DFT results

BCaO4Y (space group Pnma) by r2SCAN, of the electrons alone, at long wavelengths -> refractive index anisotropy (Δn) 0.046, optical index n 1.771
Ga3Ta2Zr3 (space group P63/mcm) by DFT (r2SCAN) -> V_zz(Zr) -5.35 ×10²¹ V/m², EFG asymmetry (Zr) 0.41, absolute value of the nuclear quadrupole coupling constant of zirconium 22.8 MHz, highest ν_NQR(Zr) 6.62 MHz, V_zz(Ta) -14.2 ×10²¹ V/m², EFG asymmetry (Ta) 0.00